Formula, Symmetry, System, Functional, Remark, Result
Be₄IrIn, F-43m, -, MS2, doubtful: it includes the strain energy of another functional's geometry, heat of formation -0.26 eV per atom
AgAu₂VSe₄, P-42m, -, DFT-HSE06, -, calculated band gap 1.15 eV
Y₂SO₆, I-42m, -, DFT (LDA), doubtful: it includes the strain energy of another functional's geometry, heat of formation -3.09 eV per atom
Na3Cu2IrO6, C2/m, -, r2SCAN+U, -, per-atom electron population of the occupied Cu(3d) states 9.2; Cu 3d-band center vs. VBM (occupied states) -4.00 eV; per-atom electron population of the occupied Ir(5d) states 6.4; Ir 5d-band center vs. VBM (occupied states) -4.30 eV; per-atom electron population of the occupied O(2p) states 5.1; O 2p-band center vs. VBM (occupied states) -3.64 eV
orthorhombic perovskite lanthanum indate, -, -, r2SCAN+rVV10, -, bulk modulus B_0 164 GPa
MnPd₂Te₃, C2/m, -, DFT-r2SCAN, -, calculated E_g^SOC 0.00 eV
β-tin selenide, -, Ni at the Sn position, r2SCAN+rVV10 with HSE06 band edges, "By its imaginary polar vibration the perfect crystal would distort at 0 K, and these numbers are for the undistorted form", Franck–Condon relaxation energy on hole trapping by the -1 charge state 0.42 eV
BaGeV2O8, P-3, at 300 K, DFT-r2SCAN, -, lattice contribution to the thermal conductivity parallel to a 2.8 W/mK; lattice thermal conductivity along [010] 2.8 W/mK; lattice part of the thermal conductivity along c 1.8 W/mK
K₂Tl₂ZnF₆, C2/m, -, r2SCAN+SOC, -, hole-band spin splitting 0.00 meV; spin-splitting coefficient α_VB 0.00 eV Å; conduction-band spin splitting Δ_c 0.00 meV; SOC-induced spin-splitting parameter α (conduction band) 0.00 eV Å
Nb₆WIn, Pm-3, -, DFT-r2SCAN, -, calculated band gap 0.00 eV
C₇H₁₃Cl₂N₃O₂, P2₁, -, r2SCAN+rVV10, -, conduction-band effective mass along the [101] axis 4.1 m_e; m_e*[010] 4.5 m_e; effective electron mass at 6° to the [10−1] direction 20 m_e
Ca₄BiAsO, I4mm, at 300 K, DFT-r2SCAN, -, phonon frequency below which 50% of the heat is carried for a grain size of 100 nm 60 cm^-1; phonon frequency below which 90% of the heat is carried for a grain size of 100 nm 252 cm^-1
BiWSbO₆, C2, -, DFT-r2SCAN, -, ∂E_g/∂p -170 meV/GPa; calculated band gap volume deformation potential 8.88 eV; calculated volume deformation potential of the minimum direct band gap 8.34 eV; B 52.1 GPa
C₃H₆Cl₉N₇OP₆, P-1, -, r2SCAN+rVV10, -, per-atom electron population of the occupied C(2p) states 3.0; C 2p-band center vs. VBM (occupied states) -4.45 eV; per-atom electron population of the occupied H(1s) states 0.7; H 1s-band center vs. VBM (occupied states) -4.67 eV; per-atom electron population of the occupied P(3p) states 1.5; P 3p-band center vs. VBM (occupied states) -5.99 eV
CaLa₂Pt₉, R-3m, -, DFT-r2SCAN, -, average interband ε₂ between 800 and 2500 nm 42
ScMoGe, P4/nmm, -, DFT-r2SCAN, -, small-sphere absorption in water over the 400–700 nm range 13 μm²/μm³; small-sphere absorption in water over the 700–1350 nm range 4.3 μm²/μm³